Calculated properties

r2SCAN run on La2CuSnO6 (P21/m) finished: constant-volume heat capacity (Cv, 50 K) = 38 J/(mol K), constant-volume heat capacity (Cv, 100 K) = 97 J/(mol K), constant-volume heat capacity (Cv, 200 K) = 171 J/(mol K), constant-volume heat capacity (Cv, 298 K) = 205 J/(mol K), constant-volume heat capacity (Cv, 600 K) = 236 J/(mol K), constant-volume heat capacity (Cv, 1000 K) = 245 J/(mol K)
r2SCAN run on laurionite-type strontium hydroxide iodide (Sr(OH)I) finished: constant-volume heat capacity (Cv, 50 K) = 34.0 J/(mol K), constant-volume heat capacity (Cv, 100 K) = 51.6 J/(mol K), constant-volume heat capacity (Cv, 200 K) = 70.4 J/(mol K), constant-volume heat capacity (Cv, 298 K) = 79.6 J/(mol K), constant-volume heat capacity (Cv, 600 K) = 88.0 J/(mol K), constant-volume heat capacity (Cv, 1000 K) = 91.2 J/(mol K)
r2SCAN+U run on triclinic Ba2YMoO6 (P-1, no. 2) finished: constant-volume heat capacity (Cv, 50 K) = 51 J/(mol K), constant-volume heat capacity (Cv, 100 K) = 113 J/(mol K), constant-volume heat capacity (Cv, 200 K) = 179 J/(mol K), constant-volume heat capacity (Cv, 298 K) = 208 J/(mol K), constant-volume heat capacity (Cv, 600 K) = 237 J/(mol K), constant-volume heat capacity (Cv, 1000 K) = 245 J/(mol K)
r2SCAN run on Al4CO4 (Cmc21) finished: constant-volume heat capacity (Cv, 50 K) = 8.1 J/(mol K), constant-volume heat capacity (Cv, 100 K) = 37.8 J/(mol K), constant-volume heat capacity (Cv, 200 K) = 98.1 J/(mol K), constant-volume heat capacity (Cv, 298 K) = 141.3 J/(mol K), constant-volume heat capacity (Cv, 600 K) = 196.2 J/(mol K), constant-volume heat capacity (Cv, 1000 K) = 213.3 J/(mol K)
r2SCAN run on orthorhombic CoRu (Pmma, no. 51) finished: constant-volume heat capacity (Cv, 50 K) = 8.0 J/(mol K), constant-volume heat capacity (Cv, 100 K) = 27.2 J/(mol K), constant-volume heat capacity (Cv, 200 K) = 42.2 J/(mol K), constant-volume heat capacity (Cv, 298 K) = 46.2 J/(mol K), constant-volume heat capacity (Cv, 600 K) = 49.0 J/(mol K), constant-volume heat capacity (Cv, 1000 K) = 49.6 J/(mol K)
r2SCAN run on alpha-neodymium metaborate (NdB3O6) finished: constant-volume heat capacity (Cv, 50 K) = 18 J/(mol K), constant-volume heat capacity (Cv, 100 K) = 54 J/(mol K), constant-volume heat capacity (Cv, 200 K) = 105 J/(mol K), constant-volume heat capacity (Cv, 298 K) = 141 J/(mol K), constant-volume heat capacity (Cv, 600 K) = 202 J/(mol K), constant-volume heat capacity (Cv, 1000 K) = 229 J/(mol K)
r2SCAN run on 211 MAX phase Nb2AlC finished: constant-volume heat capacity (Cv, 50 K) = 9.6 J/(mol K), constant-volume heat capacity (Cv, 100 K) = 36.4 J/(mol K), constant-volume heat capacity (Cv, 200 K) = 66.4 J/(mol K), constant-volume heat capacity (Cv, 298 K) = 80.4 J/(mol K), constant-volume heat capacity (Cv, 600 K) = 94.0 J/(mol K), constant-volume heat capacity (Cv, 1000 K) = 97.6 J/(mol K); vs experiment: heat capacity = 86 J/(mol K) (ceramic, 298 K)
r2SCAN run on tetragonal Ba2CuScO4 (P4/mmm, no. 123) finished: constant-volume heat capacity (Cv, 50 K) = 46.4 J/(mol K), constant-volume heat capacity (Cv, 100 K) = 96.8 J/(mol K), constant-volume heat capacity (Cv, 200 K) = 147.2 J/(mol K), constant-volume heat capacity (Cv, 298 K) = 168.8 J/(mol K), constant-volume heat capacity (Cv, 600 K) = 190.4 J/(mol K), constant-volume heat capacity (Cv, 1000 K) = 196.0 J/(mol K)
r2SCAN run on trigonal Cd2Os(CN)6 (cadmium hexacyanoosmate(II)) (P-31m, no. 162) finished: constant-volume heat capacity (Cv, 50 K) = 61 J/(mol K), constant-volume heat capacity (Cv, 100 K) = 126 J/(mol K), constant-volume heat capacity (Cv, 200 K) = 214 J/(mol K), constant-volume heat capacity (Cv, 298 K) = 261 J/(mol K), constant-volume heat capacity (Cv, 600 K) = 314 J/(mol K), constant-volume heat capacity (Cv, 1000 K) = 342 J/(mol K)
r2SCAN run on orthorhombic Sr3MgGeN4 (Pnna, no. 52) finished: constant-volume heat capacity (Cv, 50 K) = 37.8 J/(mol K), constant-volume heat capacity (Cv, 100 K) = 89.1 J/(mol K), constant-volume heat capacity (Cv, 200 K) = 152.1 J/(mol K), constant-volume heat capacity (Cv, 298 K) = 182.7 J/(mol K), constant-volume heat capacity (Cv, 600 K) = 212.4 J/(mol K), constant-volume heat capacity (Cv, 1000 K) = 219.6 J/(mol K)
r2SCAN run on orthorhombic Ag3PO4 (silver phosphate) (Pmn2_1, no. 31) finished: constant-volume heat capacity (Cv, 50 K) = 60.8 J/(mol K), constant-volume heat capacity (Cv, 100 K) = 96.0 J/(mol K), constant-volume heat capacity (Cv, 200 K) = 132.8 J/(mol K), constant-volume heat capacity (Cv, 298 K) = 153.6 J/(mol K), constant-volume heat capacity (Cv, 600 K) = 182.4 J/(mol K), constant-volume heat capacity (Cv, 1000 K) = 192.8 J/(mol K); vs experiment: Ag3PO4 (P-43n): heat capacity = 37.5 cal/(mol K) (293 to 325 K)
r2SCAN+rVV10 run on tetragonal AgGa2AsSe2 (I-4m2, no. 119) finished: constant-volume heat capacity (Cv, 50 K) = 54.6 J/(mol K), constant-volume heat capacity (Cv, 100 K) = 99.6 J/(mol K), constant-volume heat capacity (Cv, 200 K) = 132.6 J/(mol K), constant-volume heat capacity (Cv, 298 K) = 141.6 J/(mol K), constant-volume heat capacity (Cv, 600 K) = 147.6 J/(mol K), constant-volume heat capacity (Cv, 1000 K) = 148.8 J/(mol K)
r2SCAN run on CaMg2Au (Cmcm) finished: constant-volume heat capacity (Cv, 50 K) = 33.2 J/(mol K), constant-volume heat capacity (Cv, 100 K) = 66.8 J/(mol K), constant-volume heat capacity (Cv, 200 K) = 89.2 J/(mol K), constant-volume heat capacity (Cv, 298 K) = 94.8 J/(mol K), constant-volume heat capacity (Cv, 600 K) = 98.4 J/(mol K), constant-volume heat capacity (Cv, 1000 K) = 99.2 J/(mol K)
r2SCAN+U run on orthorhombic BaCo(SeO3)2 (Pnma, no. 62) finished: constant-volume heat capacity (Cv, 50 K) = 49 J/(mol K), constant-volume heat capacity (Cv, 100 K) = 104 J/(mol K), constant-volume heat capacity (Cv, 200 K) = 164 J/(mol K), constant-volume heat capacity (Cv, 298 K) = 195 J/(mol K), constant-volume heat capacity (Cv, 600 K) = 232 J/(mol K), constant-volume heat capacity (Cv, 1000 K) = 242 J/(mol K)
r2SCAN+rVV10 run on tetragonal RbNdTe4 (P4/nbm, no. 125) finished: constant-volume heat capacity (Cv, 50 K) = 88.2 J/(mol K), constant-volume heat capacity (Cv, 100 K) = 127.2 J/(mol K), constant-volume heat capacity (Cv, 200 K) = 143.4 J/(mol K), constant-volume heat capacity (Cv, 298 K) = 147.0 J/(mol K), constant-volume heat capacity (Cv, 600 K) = 148.8 J/(mol K), constant-volume heat capacity (Cv, 1000 K) = 149.4 J/(mol K)
r2SCAN+rVV10 run on monoclinic LaCuSe2 (P2_1/c, no. 14) finished: constant-volume heat capacity (Cv, 50 K) = 44.0 J/(mol K), constant-volume heat capacity (Cv, 100 K) = 75.2 J/(mol K), constant-volume heat capacity (Cv, 200 K) = 92.4 J/(mol K), constant-volume heat capacity (Cv, 298 K) = 96.4 J/(mol K), constant-volume heat capacity (Cv, 600 K) = 98.8 J/(mol K), constant-volume heat capacity (Cv, 1000 K) = 99.6 J/(mol K)
r2SCAN run on hexagonal Cs3Mo2O7Br (P6_3/mmc, no. 194) finished: constant-volume heat capacity (Cv, 50 K) = 127 J/(mol K), constant-volume heat capacity (Cv, 100 K) = 186 J/(mol K), constant-volume heat capacity (Cv, 200 K) = 238 J/(mol K), constant-volume heat capacity (Cv, 298 K) = 264 J/(mol K), constant-volume heat capacity (Cv, 600 K) = 302 J/(mol K), constant-volume heat capacity (Cv, 1000 K) = 315 J/(mol K)
r2SCAN run on monoclinic CuS3O9 (Cc, no. 9) finished: constant-volume heat capacity (Cv, 50 K) = 57 J/(mol K), constant-volume heat capacity (Cv, 100 K) = 113 J/(mol K), constant-volume heat capacity (Cv, 200 K) = 176 J/(mol K), constant-volume heat capacity (Cv, 298 K) = 214 J/(mol K), constant-volume heat capacity (Cv, 600 K) = 277 J/(mol K), constant-volume heat capacity (Cv, 1000 K) = 304 J/(mol K)
r2SCAN+rVV10 run on triclinic Cu(SCN)2 (copper(II) thiocyanate) (P-1, no. 2) finished: constant-volume heat capacity (Cv, 50 K) = 35.7 J/(mol K), constant-volume heat capacity (Cv, 100 K) = 70.7 J/(mol K), constant-volume heat capacity (Cv, 200 K) = 109.9 J/(mol K), constant-volume heat capacity (Cv, 298 K) = 128.8 J/(mol K), constant-volume heat capacity (Cv, 600 K) = 151.2 J/(mol K), constant-volume heat capacity (Cv, 1000 K) = 162.4 J/(mol K)
r2SCAN+rVV10 run on hexagonal CsNdS2 (P6_3/mmc, no. 194) finished: constant-volume heat capacity (Cv, 50 K) = 37.6 J/(mol K), constant-volume heat capacity (Cv, 100 K) = 68.4 J/(mol K), constant-volume heat capacity (Cv, 200 K) = 89.2 J/(mol K), constant-volume heat capacity (Cv, 298 K) = 94.8 J/(mol K), constant-volume heat capacity (Cv, 600 K) = 98.4 J/(mol K), constant-volume heat capacity (Cv, 1000 K) = 99.2 J/(mol K)
r2SCAN run on tetragonal SrGa2S4 (strontium thiogallate) (I422, no. 97) finished: constant-volume heat capacity (Cv, 50 K) = 46.2 J/(mol K), constant-volume heat capacity (Cv, 100 K) = 94.5 J/(mol K), constant-volume heat capacity (Cv, 200 K) = 141.4 J/(mol K), constant-volume heat capacity (Cv, 298 K) = 157.5 J/(mol K), constant-volume heat capacity (Cv, 600 K) = 170.1 J/(mol K), constant-volume heat capacity (Cv, 1000 K) = 172.9 J/(mol K)
r2SCAN run on half-Heusler TmNiBi finished: constant-volume heat capacity (Cv, 50 K) = 30.6 J/(mol K), constant-volume heat capacity (Cv, 100 K) = 57.0 J/(mol K), constant-volume heat capacity (Cv, 200 K) = 69.6 J/(mol K), constant-volume heat capacity (Cv, 298 K) = 72.3 J/(mol K), constant-volume heat capacity (Cv, 600 K) = 74.1 J/(mol K), constant-volume heat capacity (Cv, 1000 K) = 74.7 J/(mol K)
r2SCAN run on tetragonal Mg2RuO4 (P4_122, no. 91) finished: constant-volume heat capacity (Cv, 50 K) = 8.4 J/(mol K), constant-volume heat capacity (Cv, 100 K) = 36.4 J/(mol K), constant-volume heat capacity (Cv, 200 K) = 95.2 J/(mol K), constant-volume heat capacity (Cv, 298 K) = 128.1 J/(mol K), constant-volume heat capacity (Cv, 600 K) = 160.3 J/(mol K), constant-volume heat capacity (Cv, 1000 K) = 169.4 J/(mol K)
r2SCAN+U run on orthorhombic Li2MnBr4 (Cmmm, no. 65) finished: constant-volume heat capacity (Cv, 50 K) = 72.1 J/(mol K), constant-volume heat capacity (Cv, 100 K) = 128.1 J/(mol K), constant-volume heat capacity (Cv, 200 K) = 159.6 J/(mol K), constant-volume heat capacity (Cv, 298 K) = 167.3 J/(mol K), constant-volume heat capacity (Cv, 600 K) = 172.9 J/(mol K), constant-volume heat capacity (Cv, 1000 K) = 174.3 J/(mol K)
r2SCAN+U+rVV10 run on hexagonal CsNiI3 (P6_3/mmc, no. 194) finished: constant-volume heat capacity (Cv, 50 K) = 81.5 J/(mol K), constant-volume heat capacity (Cv, 100 K) = 109.5 J/(mol K), constant-volume heat capacity (Cv, 200 K) = 120.5 J/(mol K), constant-volume heat capacity (Cv, 298 K) = 123.0 J/(mol K), constant-volume heat capacity (Cv, 600 K) = 124.0 J/(mol K), constant-volume heat capacity (Cv, 1000 K) = 124.5 J/(mol K)
r2SCAN run on SrBiSbO6 (P-31c) finished: constant-volume heat capacity (Cv, 50 K) = 34.2 J/(mol K), constant-volume heat capacity (Cv, 100 K) = 77.4 J/(mol K), constant-volume heat capacity (Cv, 200 K) = 137.7 J/(mol K), constant-volume heat capacity (Cv, 298 K) = 172.8 J/(mol K), constant-volume heat capacity (Cv, 600 K) = 208.8 J/(mol K), constant-volume heat capacity (Cv, 1000 K) = 218.7 J/(mol K)
r2SCAN+rVV10 run on BaCuAs (P63/mmc) finished: constant-volume heat capacity (Cv, 50 K) = 33.0 J/(mol K), constant-volume heat capacity (Cv, 100 K) = 58.2 J/(mol K), constant-volume heat capacity (Cv, 200 K) = 69.9 J/(mol K), constant-volume heat capacity (Cv, 298 K) = 72.6 J/(mol K), constant-volume heat capacity (Cv, 600 K) = 74.4 J/(mol K), constant-volume heat capacity (Cv, 1000 K) = 74.7 J/(mol K)
r2SCAN+rVV10 run on TaNiS5 (Cmcm) finished: constant-volume heat capacity (Cv, 50 K) = 25.2 J/(mol K), constant-volume heat capacity (Cv, 100 K) = 75.6 J/(mol K), constant-volume heat capacity (Cv, 200 K) = 135.1 J/(mol K), constant-volume heat capacity (Cv, 298 K) = 154.7 J/(mol K), constant-volume heat capacity (Cv, 600 K) = 169.4 J/(mol K), constant-volume heat capacity (Cv, 1000 K) = 172.9 J/(mol K)
r2SCAN run on monoclinic GdCuS2 (P2_1/c, no. 14) finished: constant-volume heat capacity (Cv, 50 K) = 29.6 J/(mol K), constant-volume heat capacity (Cv, 100 K) = 60.4 J/(mol K), constant-volume heat capacity (Cv, 200 K) = 85.6 J/(mol K), constant-volume heat capacity (Cv, 298 K) = 92.8 J/(mol K), constant-volume heat capacity (Cv, 600 K) = 98.0 J/(mol K), constant-volume heat capacity (Cv, 1000 K) = 99.2 J/(mol K)
r2SCAN+U run on NiRhAsO6 (P-31c) finished: constant-volume heat capacity (Cv, 50 K) = 14.4 J/(mol K), constant-volume heat capacity (Cv, 100 K) = 53.1 J/(mol K), constant-volume heat capacity (Cv, 200 K) = 120.6 J/(mol K), constant-volume heat capacity (Cv, 298 K) = 161.1 J/(mol K), constant-volume heat capacity (Cv, 600 K) = 205.2 J/(mol K), constant-volume heat capacity (Cv, 1000 K) = 216.9 J/(mol K)
r2SCAN run on antifluorite potassium oxide (K2O) (Fm-3m, no. 225) finished: constant-volume heat capacity (Cv, 50 K) = 21.6 J/(mol K), constant-volume heat capacity (Cv, 100 K) = 47.7 J/(mol K), constant-volume heat capacity (Cv, 200 K) = 65.7 J/(mol K), constant-volume heat capacity (Cv, 298 K) = 70.5 J/(mol K), constant-volume heat capacity (Cv, 600 K) = 73.8 J/(mol K), constant-volume heat capacity (Cv, 1000 K) = 74.4 J/(mol K); vs experiment: heat capacity = 72 J/(mol K) (298 K)
r2SCAN+rVV10 run on hexagonal ordered Ga0.5Al0.5Te (P-6m2, no. 187) finished: constant-volume heat capacity (Cv, 50 K) = 19.4 J/(mol K), constant-volume heat capacity (Cv, 100 K) = 32.8 J/(mol K), constant-volume heat capacity (Cv, 200 K) = 43.4 J/(mol K), constant-volume heat capacity (Cv, 298 K) = 46.6 J/(mol K), constant-volume heat capacity (Cv, 600 K) = 49.0 J/(mol K), constant-volume heat capacity (Cv, 1000 K) = 49.6 J/(mol K)